DFT results

Calculations on orthorhombic Pt3NiO6 (space group Cmmm) with r²SCAN+U yield a bulk modulus of 222 GPa.
With r²SCAN+rVV10, we obtain for a (10-1)-oriented triclinic BiAgP2S6 surface (space group P-1) (S termination above S, S, S and AgBi, from the bulk band edges) a surface EA of 4.58 eV.
With r²SCAN, we obtain for orthorhombic AlRbSiO4 (space group Pna2_1) a number of electrons in occupied 4p states per Rb atom of 6.0, an occupied Rb 4p band centre relative to the VBM of -8.69 eV, a number of electrons in occupied 3p states per Al atom of 0.7, an occupied Al 3p band centre relative to the VBM of -3.55 eV, a number of electrons in occupied 3p states per Si atom of 0.9 and an occupied Si 3p band centre relative to the VBM of -3.90 eV.
Calculations on hexagonal Hg3Ni2Zr (space group P6/mmm) with PET-OMat-S (machine-learned potential) (remark: without LO-TO splitting) yield a highest-frequency Γ mode without LO–TO splitting of 254 1/cm.
With r²SCAN, we obtain for tetragonal Ni2CoMn (space group I4/mmm) a distance between the nearest cobalt and nickel atoms of 2.51 Å and a distance between the nearest manganese and nickel atoms of 2.51 Å.
Calculations on electrons in the conduction band of tetragonal Bi2Ca2Sr2S (space group I4/mmm) with r²SCAN+SOC (remark: The undoped crystal's own electrons and holes change the coefficient by 10 μV/K or more up to 10¹⁸ per cm³ at 900 K, and the second set's often at heavier doping and lower temperature too. Those values hang on the gap, and on giving electrons and holes the same relaxation time. r2SCAN usually makes a gap too narrow) yield a peak τ-scaled power factor σS²/τ at 300 K under the constraint abs(S) ≥ 100 μV K⁻¹ of 2.7 ×10¹⁰ W/(m K² s) and a peak τ-scaled power factor σS²/τ at 600 K under the constraint abs(S) ≥ 100 μV K⁻¹ of 16 ×10¹⁰ W/(m K² s).
Calculations on hexagonal Nb4C2SbS (space group P-6m2) with r²SCAN yield a Nb 4d projected DOS at the Fermi level (states/eV per Nb atom) of 0.72, a C 2p projected DOS at the Fermi level (states/eV per C atom) of 0.072, a Sb 5s projected DOS at the Fermi level (states/eV per Sb atom) of 0.022, a Sb 5p projected DOS at the Fermi level (states/eV per Sb atom) of 0.31 and a S 3p projected DOS at the Fermi level (states/eV per S atom) of 0.097.
With r²SCAN+rVV10 shifted to the HSE06 gap, we obtain for Y6RuCl10 (space group P-1) a n(589 nm) at 34° from the b axis of 2.40, a refractive index at 589 nm at 42° to the c axis of 2.63 and a refractive index at 589 nm at 51° to the c axis of 2.70.
With r²SCAN shifted to the HSE06 gap, we obtain for KSi (space group P-43n) a direct contribution to the absorption coefficient at 589 nm of 3.8 per μm and an ideal PCE at 0.5 μm absorber thickness (direct transitions only) of 25.1 %.
With HSE06, we obtain for interstitial P (P(i)) in h-BN (space group P6_3/mmc) a charge-state transition level (-/2-) referenced to the VBM of 4.94 eV and a charge-state transition level (-/2-) under the CBM of 0.58 eV.
With r²SCAN, we obtain for tetragonal IrZrSr2O6 (space group I4/m) a plasma frequency of 1.97 eV, a Fermi-surface rms average of vF of 2.41 ×10⁵ m/s, an electrical resistivity times electron MFP of 32.3 ×10⁻¹⁶ Ω m², a plasma frequency along the direction where it is lowest of 1.90 eV, a maximum Drude plasma frequency of 2.00 eV and a ρλ product along the best axis of 31.4 ×10⁻¹⁶ Ω m².
With r²SCAN, we obtain for orthorhombic ordered CaIn1.5Ga0.5 (space group Pmm2) a V/N of 25.9 Å3/atom.